First-principles data

Hg3SnS2F6 (space group P-3m1)
functional: r2SCAN shifted to the HSE06 gap
long-wavelength refractive index: 1.91
optical permittivity ε_opt: 3.65
n(589 nm): 1.96
long-wavelength refractive-index anisotropy: 0.131
Δn(589 nm): 0.145
Abbe number: 26

GaCo4Mn3 (space group I4/mmm), (101) face, Ga-terminated, with Co beneath
functional: r²SCAN
vacuum work function: 4.73 eV

Mg5Pt6In (space group Immm)
functional: r²SCAN
density of states at the Fermi level with spin-orbit coupling: 0.20 per eV per atom

RhCoV2Ge2 (space group Pm)
functional: r²SCAN
energy above the convex hull: 38 meV per atom
cohesive energy: 4.96 eV atom⁻¹
calculated density: 7.66 g/cm^3

RhMnTi2 (space group Fm-3m)
functional: r²SCAN
average net Bader charge per Ti atom: 1.36 e
average net Bader charge per Mn atom: -0.75 e
average net Bader charge per Rh atom: -1.97 e

ZrS2 monolayer on a Rh (110) electrode
functional: r2SCAN+rVV10 with HSE06 band edges
remark: the sheet didn't stay whole; this method failed a lab check: a barrier's change between two contacts, against spectra
Schottky barrier height for electrons: 0.611 eV
Schottky barrier height for holes: 1.38 eV

MoZr2CN (space group P4/nmm)
functional: r²SCAN
magnetic moment per atom: 0.00 μB/atom

Ce(CN2)Cl (space group P21/m)
functional: r2SCAN shifted to the HSE06 gap
refractive index n for 589 nm light polarised at 20° to the c axis: 1.83
refractive index at 589 nm nearly normal to the ac plane: 1.85
refractive index at 589 nm for light polarized at 9° to a: 2.21

Ge5Te6 (space group C2/m), (110) surface, 5.8 Å film
functional: GGA-PBEsol
remark: doubtful: the cells may differ in a second way, such as a distortion that only some of them made, so their differences needn't come from the stated change
vacuum work function: 4.62 eV

WNiO4 (space group P21/c), (010) face, 4.7 Å film
functional: PBEsol+DMFT
computed VBM–CBM gap: 3.80 eV
experiment: bulk WNiO4 (wolframite, P2/c): band gap = 2.97 eV

monoclinic ZrO2 (space group P21/c), point defect Ru_{Zr}
functional: the study of a defect (r2SCAN, against HSE06's band edges)
defect formation enthalpy at mid-gap EF under the growth conditions most favourable to the defect: 1.86 eV

ZnAuBa (space group P-6m2)
functional: r²SCAN
light transmittance τv of a 10 nm layer: 37 %
energy width ΔE of the hyperbolic window: 0.00 eV
mean imaginary part of the interband dielectric function from 800 to 2500 nm: 28

W(BO3)2 (space group C2/m)
functional: r2SCAN+rVV10
hole density-of-states effective mass: 2.8 m_0
effective density of states for holes at T = 300 K: 1.1e+20 per cm³
energy spacing of the two uppermost valence bands: 0.52 eV

MnIr3 (space group I4/mmm)
functional: r²SCAN
mean imaginary part of the interband dielectric function from 800 to 2500 nm: 81

RbGeCl3 (space group P21/m), hole-type charge carriers
functional: r2SCAN + spin-orbit coupling
maximum power factor per unit relaxation time (PF/τ) at 300 K: 14 ×10¹⁰ W/(m K² s)
maximum power factor per unit relaxation time (PF/τ) at 600 K: 22 ×10¹⁰ W/(m K² s)
maximum power factor per unit relaxation time (PF/τ) at 900 K: 24 ×10¹⁰ W/(m K² s)

TlRbBr2Cl (space group I4/mcm)
functional: r2SCAN+rVV10
average volume per atom: 34.9 A^3/atom

LaPtSn (space group P-62m)
functional: r²SCAN
n(Sn 5s) per atom summed over filled states: 1.4
normalized first moment of the occupied Sn 5s projected density of states about EF: -7.89 eV
n(Sn 5p) per atom summed over filled states: 2.7
normalized first moment of the occupied Sn 5p projected density of states about EF: -3.12 eV

Ag4Rh (space group I4/m), -1.2% uniaxial strain along [001]
functional: PET-OMat-S (machine-learned potential)
lowest ω_opt(Γ) (< 0 if imaginary): 101.9 1/cm

Zr2AgTl3Se6 (space group C2/m)
functional: r2SCAN+rVV10
energy above the convex hull: 24 meV per atom
cohesive energy: 4.18 eV atom⁻¹
calculated density: 7.32 g/cm^3
spin-orbit-corrected formation energy per atom: -0.950 eV atom⁻¹

Ca2YSc (space group P4mm)
functional: r²SCAN
ε″ (interband, 3 eV): 4.1
ε″ (interband, 5 eV): 3.3

Rb2GeS3 (space group C2/m), point defect N_{S}, site 4g at 0 0.26 0, in the growth that favours it most
functional: r2SCAN+rVV10 with HSE06 band edges
defect formation energy at mid-gap: 2.57 eV

TiZrO4 (space group P2/c), point defect Al_{Zr}
functional: HSE06
(+/0) thermodynamic transition level above the valence band edge: 0.65 eV
(+/0) thermodynamic transition level below the conduction band edge: 4.10 eV
(0/-) thermodynamic transition level above the valence band edge: 0.82 eV
(0/-) thermodynamic transition level below the conduction band edge: 3.92 eV

In2Ca5P6 (space group Pbam)
functional: r²SCAN
mean Ca Bader volume: 14.0 Å³
mean In Bader volume: 20.7 Å³
mean P Bader volume: 32.2 Å³

TiAs2 (space group I4/mcm)
functional: r²SCAN
ε″ (interband, 0.5 eV): 14
ε″ (interband, 0.75 eV): 20
ε″ (interband, 1 eV): 16
ε″ (interband, 1.25 eV): 23
ε″ (interband, 1.5 eV): 24
ε″ (interband, 2 eV): 30

K3YbS3O12 (space group Cc)
functional: r2SCAN shifted to the HSE06 gap
absorption threshold for vertical transitions at α = 1 μm⁻¹: 4.38 eV
computed blueshift of the absorption onset from the bandgap: 0.01 eV
absorption threshold for vertical transitions at α = 10 μm⁻¹: 10.66 eV
direct absorption coefficient at 589 nm: 0.00 per μm
ideal solar cell efficiency for a 0.5 μm thick absorber with direct absorption only: 0.0 %

Sc3CuAu2In3 (space group P-62m)
functional: r²SCAN
free-carrier plasma energy without interband screening: 3.18 eV
minimum unscreened plasma energy over polarizations: 1.16 eV
position of the lowest plasmon resonance: 12.31 eV
quasi-static Q_LSPR (−ε1/ε2) at 633 nm: 0.12
solar absorptance of an opaque sample: 41 %
light transmittance τv of a 10 nm layer: 23 %

Li3GaH6 (space group P21/c)
functional: HSE06
computed Eg (direct): 3.43 eV
bandgap calculated with spin–orbit coupling (SOC): 3.42 eV

TbNaSi2O6 (space group P21/c)
functional: r²SCAN
remark: 4f levels left out
energy above the convex hull: 0.0 meV per atom
calculated density: 4.15 g/cm^3

C12H22CaO14 (space group C2)
functional: r2SCAN+rVV10
exfoliation energy: 20.2 meV Å⁻²
exfoliation energy E_exf: 18 meV per atom
monolayer IP: 6.17 eV
monolayer electron affinity: 0.80 eV

NbTiSb (space group I4/mmm), 121Sb Mössbauer parameters
functional: r²SCAN
δ(Sb) relative to InSb: 2.26 mm/s
Sb quadrupole coupling constant: 1.12 mm/s
electric field gradient (EFG) Vzz at antimony nuclei: -2.56 ×10²¹ V/m²
Sb quadrupolar asymmetry parameter ηQ: 0.13

L10 FePd (space group P4/mmm), (101) surface, ending in FePd over FePd
functional: r²SCAN
local moment on the palladium atoms nearest the surface: 0.31 μB
local moment on the iron atoms nearest the surface: 3.26 μB

GaMnCoO4 (space group P4122)
functional: r2SCAN+U shifted to the HSE06 gap
long-wavelength refractive index: 2.15
optical permittivity ε_opt: 4.61
n(589 nm): 2.24
long-wavelength refractive-index anisotropy: 0.003
Δn(589 nm): 0.003
Abbe number: 15